When an interstitial H atom (H_i) in sillenite-type Bi12TiO20 (growth conditions giving the lowest defect formation energy) is calculated with r²SCAN with HSE06 band edges, the energy of formation for net charge +1 with the electron chemical potential at the VBM is -1.56 eV and the energy of formation for net charge -1 with the electron chemical potential at the VBM is 4.15 eV.

When monoclinic Lu4HfGe2O12 in C2/m is calculated with hybrid DFT (HSE06), the calculated band gap Eg is 5.97 eV.

We ran DFT (r2SCAN) on LiZnInF6 in P42nm and found that its magnitude of CQ(Zn) is 5.83 MHz, its Zn NQR frequency ν_NQR (highest line) is 1.74 MHz, its EFG tensor eigenvalue Vzz for In is 4.81 ×10²¹ V/m², its EFG asymmetry parameter η at the In site is 0.73, its magnitude of CQ(In) is 89.9 MHz and its In NQR frequency ν_NQR (highest line) is 14.3 MHz.

When 2H-NbSe2 is calculated with rVV10 (remark: without LO-TO splitting), the highest phonon wavenumber at q = 0 (without LO–TO splitting) is 281 cm⁻¹.

We ran DFT-PBEsol on trigonal SrAl2C2 in P-3m1 ((0001) biaxial strain, ε = -0.5%) and found that its energy difference ΔE with respect to the unstrained lattice is 0.738 meV atom⁻¹ and its direction-averaged in-plane stress σip (positive for tension) is -1.554 GPa.

When monoclinic MgHgSe2 in Cm is calculated with r²SCAN and r²SCAN+rVV10 (remark: signs depend on the cell's orientation), the r11^el is 4.31 pm/V, the r42^el is -3.15 pm/V, the r23^el is -2.90 pm/V, the r31^el is -2.33 pm/V, the r62^el is -2.40 pm/V and the r21^el is -2.22 pm/V.

We ran r²SCAN with HSE06 band edges on C on O's site in pyrite-type SnO2 in Pa-3 (remark: further charges may be stable) and found that its (+1/0) charge transition level above the VBM is 2.56 eV and its (+1/0) charge transition level below the CBM is 0.01 eV.

We ran r²SCAN+rVV10 on orthorhombic FrRbSb3 in Fmmm and found that its hole effective mass along a is 0.24 m0, its effective mass of holes in the b direction is 0.35 m0 and its effective mass of holes in the c direction is 0.89 m0.

When the S vacancy (VS) in orthorhombic Cu2CdSnSe2S2 in Fmm2 (growth conditions giving the lowest defect formation energy) is calculated with r²SCAN with HSE06 band edges (remark: further charges may be stable), the formation energy with the Fermi level at midgap is 1.10 eV.

We ran BEEF-vdW on VBiTe in Pmn21 (remark: not the ground state) and found that its mean atomic volume is 26.5 Å3/atom.

When Mg3SeS2 in P-3m1 is calculated with DFT (r2SCAN), the ΔEf is -1.59 eV atom⁻¹.

We ran r²SCAN+rVV10 on Im-3m Cr(100) on P63/mmc BaAgP(10-10) (remark: this method failed a lab check: work of separation) and found that its separation work is 1.87 J m-2.